barium dysprosium bismuth oxide Ba₂DyBiO₆ (space group Fm3̄m) by PBEsol → volume of the conventional unit cell (40 atoms) 633.2 Å³
calcium aluminum fluoride CaAlF₅ (space group P2₁2₁2₁) by r2SCAN → cell volume V (Z = 4) 329.3 Å³
alpha-quartz GeO2 (space group P3221) by PET-OMAD-S (machine-learned potential) → conventional cell volume 122.4 Å³, number of atoms in the cell 9
Te (space group Cmcm) by PBE → volume of the conventional unit cell (4 atoms) 154.0 Å³, volume per atom 38.50 Å³
thallium indium chloride TlIn₂Cl₃ (space group Cmcm) by vdW-DF-cx → volume of the unit cell (24 atoms) 683.5 Å³, volume per atom 28.48 Å³
InVO₄-III by r2SCAN → cell volume V (24 atoms) 325.4 Å³
siderite (FeCO₃) (space group R3̄c) by PBEsol (remark: not the ground state) → unit cell volume (hexagonal axes) 283.1 Å³, number of formula units Z 6, volume per atom 9.438 Å³
calcium manganese gallium oxide Ca₂MnGaO₅ (space group Ima2) by r2SCAN+U → cell volume 441.4 Å³, number of atoms in the cell 36, volume per atom 12.26 Å³
SnGeS₂ (space group Cm) by PBEsol → unit cell volume 170.5 Å³, number of formula units Z 2
Sc-Pt-Zn compound ScPtZn₂ (space group Fm3̄m) by r2SCAN+SOC → cell volume (16 atoms) 243.4 Å³
cubic SrTiO₃ (space group Pm3̄m) by PBEsol → volume of the conventional unit cell (5 atoms) 59.31 Å³, volume per atom 11.86 Å³
scandium nitride Sc₃N (space group R3̄c) by r2SCAN → unit cell volume (hexagonal axes) 434.7 Å³, number of formula units Z 6, volume per atom 18.11 Å³
AgPb3 (space group Fm-3m) by PBEsol → unit-cell volume (16 atoms) 425.9 Å³, volume per atom 26.62 Å³
NbTi₂Te₅Se (space group Cm) by rVV10 → volume of the conventional unit cell (Z = 2) 501.5 Å³, volume per atom 27.86 Å³
Cu2GaAlS4 (space group Fmm2) by HSE06 → unit-cell volume 598.8 Å³, number of formula units Z 4
zinc selenide ZnSe by r2SCAN+D4 → unit cell volume 179.6 Å³, number of formula units Z 4, volume per atom 22.45 Å³